First-principles data

half-Heusler BiDyPt by r²SCAN (remark: without LO-TO splitting) -> highest phonon wavenumber at q = 0 (without LO–TO splitting) 131 cm-1
Mg2PtSn in P63/mmc by HSE06 (remark: without LO-TO splitting) -> highest phonon wavenumber at q = 0 (without LO–TO splitting) 305 cm-1
HgMgSe2 in Pmn21 by r²SCAN -> r2SCAN-calculated ε_inf 6.72
MnO12Sb4 in P1 by r2SCAN+U -> elastic modulus c45 0.9 GPa, elastic modulus c46 -0.2 GPa, elastic modulus c56 1.1 GPa
KO2Tl (10-11) surface in R-3m by r²SCAN -> surface energy σ 0.62 J/m²
C13H8Br3CuN2O in Pc by r2SCAN+rVV10 -> elastic modulus c11 22.6 GPa, elastic modulus c12 13.8 GPa, elastic modulus c13 12.3 GPa, elastic modulus c22 25.4 GPa, elastic modulus c23 11.2 GPa, elastic modulus c33 26.0 GPa
tungsten bronze Ba3Nb4O15Zr in P4bm by r²SCAN -> mean net atomic charge of Ba from Bader analysis 1.64 e, mean net atomic charge of Zr from Bader analysis 2.69 e, mean net atomic charge of Nb from Bader analysis 2.86 e, mean net atomic charge of O from Bader analysis -1.27 e
BaCa3 in Pmmm by r²SCAN -> volume 48.3 Å³/atom
P63/mmc WSe2(0001) on C2/c Ta2O5(100) by r2SCAN+rVV10 with HSE06 band edges -> hole barrier from WSe2 into Ta2O5 3.75 eV, electron barrier from Ta2O5 into WSe2 0.48 eV
Mo2O8ScTl in P-3m1 by HSE06 -> ε_inf 3.24, index of refraction (n) 1.80, birefringence 0.075, reflectivity below the band gap 0.082, electronic contribution to the polarizability 22.2 Å³ per formula unit
MgSSeZn in P3m1 by r²SCAN -> elastic modulus c11 92.2 GPa, elastic modulus c12 45.9 GPa, elastic modulus c13 39.2 GPa, elastic modulus c33 114 GPa, elastic modulus c44 19.4 GPa, elastic modulus c14 -0.2 GPa
CuGaHf in P63/mmc by r²SCAN -> mean net atomic charge of Hf from Bader analysis 1.48 e, mean net atomic charge of Cu from Bader analysis -0.78 e, mean net atomic charge of Ga from Bader analysis -0.70 e
CuGa5Y2 in I4mm by r²SCAN -> bulk modulus 67 GPa
Ca8Cu7F32K in Cmmm by r2SCAN+U (remark: the magnetic order is undecided) -> magnetic moment per atom 0.04 μB per atom
HfLiRbSe3 in P21/m by r2SCAN+rVV10 -> effective electron mass in the b direction 0.28 m_e, electron effective mass along the a axis 2.0 m_e, electron effective mass perpendicular to the ab plane 46 m_e
Ir3Te2Se4 in C2/m by r²SCAN -> reflectance dip wavelength 720 nm, reflectivity at the bottom of the spectral dip 42 %
PbTi2Zn in P4/mmm by PET-MAD-S 1.6 (machine-learned potential) -> bulk modulus 99 GPa
SrSnV2O8 in P-3m1, -1.5% biaxial strain in the (11-20) plane by HSE06 -> theoretical bandgap energy 4.85 eV
CuMnRbS3 in P21/m by r²SCAN -> density of states at the Fermi level 0.31 per eV per atom
BaCdPt4 in F-43m, at the lattice parameters of BaPt4In by PBEsol -> lowest Γ-point phonon frequency excluding acoustic modes (imaginary reported as negative) 62.70 cm-1
Ca5N6Si2 in C2/c by r²SCAN -> Pugh's ratio B/G 2.01, longitudinal sound velocity vL 7.55 km s⁻¹, vt 4.13 km s⁻¹, mean sound velocity vm 4.61 km s⁻¹, characteristic Debye temperature Θ 567 K, κ_min 1.5 W/m·K
NbC on GaSb(001) by r2SCAN with HSE06 band edges (remark: this method failed a lab check: a barrier's change between two contacts on one III–V crystal; this method failed a lab check: a barrier's change between two nitrides or other such compounds on Si or Ge) -> electron barrier height 0.28 eV, hole barrier height 0.26 eV
Mo5Nb in Cmmm by HSE06 (remark: doubtful: the k-mesh, or the interpolation on it, may be too coarse) -> density of states within about 0.2 eV of the Fermi energy 0.439 states/eV per atom
Mn3TeO8 in P1 by r2SCAN+U and HSE06 -> position of the strongest infrared absorption band 511 cm-1, highest infrared intensity among the vibrational modes 1475 km/mol, IR intensity summed over all modes 11694 km/mol, max. polar LO freq. 785 cm-1